Within DFT (r2SCAN), Cu2CdGeSe4 (space group Pc) is found to have an E_hull of 15 meV/atom, a cohesive energy (E_coh) of 3.26 eV atom⁻¹ and a D_calc of 5.63 g/cm³. In experiments on Cu2CdGeSe4 (α, stannite type, I-42m), the density is 5.45 g/cm³.

Y2Ir3Cu (space group R-3m) was studied in DFT (r2SCAN) (remark: metallic, and in good metals electrons carry most of the heat), where its electronic thermal conductivity from the Wiedemann–Franz law at 300 K equals 19 W m⁻¹ K⁻¹, its ratio of bulk modulus to shear modulus equals 2.63, its longitudinal speed of sound equals 4.59 km/s, its speed of sound (transverse waves) equals 2.31 km/s, its vm equals 2.59 km/s, its θD equals 297 K and its κL,min equals 0.76 W m⁻¹ K⁻¹.

Sc3HfBi4 (space group Cmmm) was studied in r2SCAN+rVV10, where its intensity reflection coefficient at 450 nm equals 45 %, its intensity reflection coefficient at 550 nm equals 47 %, its intensity reflection coefficient at 633 nm equals 46 % and its intensity reflection coefficient at 650 nm equals 45 %.

Within rev-vdW-DF2, SeO2 (space group P1) is found to have a D_calc of 3.858 g/cm³, a mean distance to the closest neighbouring atom of 1.712 angstrom, a lattice parameter a of 4.255 angstrom, a unit-cell parameter b of 4.420 angstrom, a unit-cell parameter c of 5.211 angstrom and an average distance from the Se site to its 2 nearest neighbors of 1.750 angstrom. Experiment gives SeO2 (downeyite, P42/mbc) a density of 4.161 g/cm³ (X-ray).

Within r2SCAN+rVV10, Ba(O2)F3 (space group P-1) (remark: without LO-TO splitting) is found to have a highest Γ-point phonon frequency of 1659 cm⁻¹.

A neutral Ga vacancy (VGa) (site 2 of 2) in InGa3N2As2 (space group Cmm2) (32-atom supercell, referenced to the pure elements) was studied in DFT (r2SCAN), where its formation enthalpy equals 1.04 eV.

Within DFT (r2SCAN), Ba5SrMg6 (space group Immm) is found to have an unscreened plasma energy of the conduction electrons of 3.17 eV, an unscreened plasma energy (minimum over polarisation directions) of 3.10 eV, a lowest-energy plasmon of 7.45 eV, a −ε′/ε″ (633 nm) of 0.15, a fraction of incident sunlight absorbed by an opaque specimen of 41 % and a T_lum (film thickness 10 nm) of 35 %.

Within DFT (r2SCAN), L12 TiPd3 is found to have a G-modulus of 93 GPa and an elastic modulus (E) of 241 GPa.

CsBaUO4 (space group I4mm) was studied in r2SCAN+U, where its electron DOS mass mde equals 3.9 mₑ, its Nc at 300 K equals 1.9e+20 cm⁻³, its separation between the lowest conduction band and the next one of the same spin equals 0.00 eV, its DOS effective mass m*_DOS (holes) equals 32 mₑ, its Nv at 300 K equals 4.6e+21 cm⁻³ and its energy separation to the next valence band of the same spin equals 1.07 eV.

Within r2SCAN with spin–orbit coupling, electrons in the conduction band of SmTe2 (space group P4/nmm) (remark: The undoped crystal's own electrons and holes change the coefficient by 10 μV/K or more up to 10²⁰ per cm³ at 300 K, up to 10²¹ at 600 K and up to 10²¹ at 900 K, and the second set's often at heavier doping and lower temperature too. Those values, of which some even have their sign reversed, hang on the overlap, and on giving electrons and holes the same relaxation time. r2SCAN can close a real gap) is found to have a peak thermoelectric power factor per relaxation time at 300 K of 0.0083 ×10¹⁰ W/(m K² s).

Within r2SCAN with spin–orbit coupling, CsHgBr3 (space group P3121) is found to have a Seebeck coefficient α at 900 K without doping of -698 uV/K.

Ba6Sr2MgCa3 (space group Imm2) (uniaxially strained by +0.75% along [100]) was studied in DFT (r2SCAN), where its softest optical mode frequency at q = 0 (negative if unstable) equals 22.97 cm⁻¹.